Computed values

## Cd5Ga2Se8 (I-4m2)
r²SCAN+rVV10 shifted to the HSE06 gap results
calculated onset energy in excess of the band gap E$_{g}$: 0.05 eV
lowest photon energy with direct absorption coefficient α$_{dir}$ ≥ 10 μm⁻¹: 3.06 eV
direct absorption coefficient at 589 nm: 3.5 per μm
ideal PCE at 0.5 μm absorber thickness (direct transitions only): 25.0 %

## Ta$_{3}$O$_{7}$F (Cmmm)
r2SCAN meta-GGA results
c-axis electron effective mass: 0.41 mₑ
electron effective mass along b: 0.74 mₑ
electron m* (∥ a): 0.96 mₑ

## Sr$_{2}$MnO$_{4}$ (I4/mmm)
r2SCAN meta-GGA results
remark: not the ground state
min. optical phonon freq. at Γ (imag. as negative): 131.8 cm^-1

## Mn$_{2}$CuZn$_{6}$ (P6/mmm)
r2SCAN meta-GGA results
remark: metallic, and in good metals electrons carry most of the heat
K/μ: 1.96
longitudinal elastic wave velocity (v$_{l}$): 4.75 km/s
shear sound velocity: 2.62 km/s
average sound velocity: 2.92 km/s
characteristic Debye temperature Θ: 361 K
amorphous limit of the lattice thermal conductivity: 0.96 W m-1 K-1

## La$_{8}$Ir$_{5}$Pt (I$\bar{4}$)
r2SCAN meta-GGA results
minimum lanthanum–iridium bond distance d$_{min}$: 2.84 Å
minimum lanthanum–platinum bond distance d$_{min}$: 2.94 Å

## Al2SeS2 (C2/m), at 300 K
r²SCAN+rVV10 results
50% quantile of the κ$_{L}$-weighted phonon frequency distribution for a 100 nm grain size: 93 cm^-1
90% quantile of the κ$_{L}$-weighted phonon frequency distribution for a 100 nm grain size: 198 cm^-1

## Y$_{6}$SnSi$_{2}$ (Immm)
r2SCAN meta-GGA results
volume: 26 A^3/atom

## Al$_{4}$Si (I4/m)
r2SCAN meta-GGA results
B$_{0}$: 91 GPa

## IrPdCuGa (F-43m)
SOGGA results
enthalpy of formation: -0.3 eV per atom

## Sc$_{2}$MgHf (P4/mmm)
r2SCAN meta-GGA results
interband contribution to ε$_{2}$ at 0.5 eV: 75
interband contribution to ε$_{2}$ at 0.75 eV: 42
interband contribution to ε$_{2}$ at 1 eV: 35
interband contribution to ε$_{2}$ at 1.25 eV: 33
interband contribution to ε$_{2}$ at 1.5 eV: 20
interband contribution to ε$_{2}$ at 2 eV: 22

## BeZrN$_{2}$ (P3m1)
DD-RSH-CAM with spin-orbit coupling results
calculated E$_{gap}$: 3.1 eV

## HfS (110) surface (I4$_{1}$md), 13.1 Å film
HISS results
calculated E$_{gap}$: 0.4 eV

## PtRhSnO$_{6}$ (P4$_{2}$nm)
r2SCAN meta-GGA results
m$_{h}$* (ab plane): 6.1 mₑ
c-axis hole mass m$_{h}$,c: 8.3 mₑ

## clinohedrite (CaZnSiO$_{4}$·H$_{2}$O), at 600 K
r2SCAN meta-GGA results
phonon frequency at which cumulative κ$_{lat}$ reaches 50% of the total: 66 cm^-1
phonon frequency at which cumulative κ$_{lat}$ reaches 90% of the total: 151 cm^-1

## InAsTe3 (P21/m)
rev-vdW-DF2 results
IP of the freestanding monolayer: 5.182 eV
isolated-layer net areal moment density m/A: 0 μB per nm²
calculated bandgap difference ΔE$_{g}$ (isolated layer minus bulk crystal): 0.00 eV
vacuum-level shift from one side of a freestanding layer to the other: 0.00 eV

## TiS on 4H-SiC(0001)
r²SCAN with HSE06 band edges results
remark: this method failed its lab check
n-type SBH: -0.32 eV
p-type SBH: 3.46 eV

## Sr4AsSbBr2 (P2/m)
HSE06 hybrid DFT results
volume: 35 A^3/atom

## Mg4SSe2Te (P-4m2)
PET-OMAD-S (machine-learned potential) results
B$_{0}$: 44 GPa

## FeRh$_{6}$Ga (C2/m)
r2SCAN meta-GGA results
d ln μ/d ln V of the magnetic moment μ: 0.83
bulk modulus B: 241 GPa

## BaCaGa$_{4}$O$_{8}$ (Imm2), Li$_\text{Ca}$ defect, in the growth that favours it most
r²SCAN with HSE06 band edges results
energy of defect formation with the Fermi level at the gap centre: 1.82 eV

## In$_{2}$PAs (11$\bar{2}$0) surface (P$\bar{6}$m2), 5.8 Å film
MS-B86bl results
remark: doubtful: it includes the strain energy of another functional's geometry
specific surface energy: 0.4 J/m²

## ErIBr$_{2}$ (C2/m)
r²SCAN+rVV10 results
electron effective mass m* (in-plane): 0.79 mₑ
electron DOS effective mass: 0.90 mₑ
effective DOS N$_{c}$ (T = 300 K): 2.1e+19 cm^-3
energy separation between the two lowest conduction bands: 0.38 eV
valence-band hole effective mass: 1.3 mₑ
in-plane hole effective mass: 1.7 mₑ

## Tb$_{6}$NiBr$_{10}$ (P$\bar{1}$)
r²SCAN+rVV10 results
K/μ: 1.58
longitudinal elastic wave velocity (v$_{l}$): 2.73 km/s
shear sound velocity: 1.60 km/s
average sound velocity: 1.77 km/s
characteristic Debye temperature Θ: 169 K
amorphous limit of the lattice thermal conductivity: 0.34 W m-1 K-1

## VO(HPO$_{4}$)·2H$_{2}$O (P2$_{1}$/c)
HSE06 hybrid DFT results
calculated E$_{g}$ (direct): 3.55 eV